DFT results

- MgTiPd2Bi2 in I-42d: r2SCAN effective hole mass parallel to the ab plane 0.82 m_0, c-axis hole effective mass 0.45 m_0
- Cd3O2(SO4) in P-1, triclinic: r2SCAN hole mass 10° off the a-axis 1.6 m_0, hole mass mh at 13° off the b-axis 3.5 m_0, mh* (11° from c*) 8.9 m_0
- C14H14Cl2Zr in C2/c, monoclinic: r2SCAN+rVV10 effective mass of holes in the [101] direction 1.6 m_0, b-axis hole effective mass 2.9 m_0
- alpha-barium borate: r2SCAN effective hole mass parallel to the ab plane 2.3 m_0, c-axis hole effective mass 43 m_0